## AmBr2 (Pnma)
r2SCAN+rVV10 results
density-of-states mass of conduction electrons: 0.22 m₀
conduction-band effective DOS at 300 K: 2.6e+18 per cm³
splitting between the lowest CB and the next like-spin CB: 0.05 eV
separation between the spin-up and spin-down conduction band minima: 0.51 eV
mh: 19 m₀
density-of-states mass md* for holes: 8.2 m₀

## ZnTe (F-43m), Zn on Te's site
r2SCAN+rVV10 with HSE06 band edges results
number of unpaired electrons (q = +2): 0.00
number of unpaired electrons (q = +1): 1
number of unpaired electrons (q = 0): 0.00
number of unpaired electrons (q = -1): 1
number of unpaired electrons (q = -2): 0.00

## Sr2LaRuO6 (P-1), on the lattice of Ba2LaRuO6
r2SCAN meta-GGA results
magnetic moment per atom: 0.30 Bohr magnetons per atom

## LaYSe3 (Pmmn)
r2SCAN+rVV10 shifted to the HSE06 gap results
calculated absorption onset relative to the band gap: 0.33 eV
direct-transition absorption onset at α = 10 × 10⁴ cm⁻¹: 2.78 eV
direct contribution to the absorption coefficient at 589 nm: 2.6 per μm
maximum theoretical PV efficiency for a 0.5-micrometer-thick absorber (direct absorption only): 20.7 %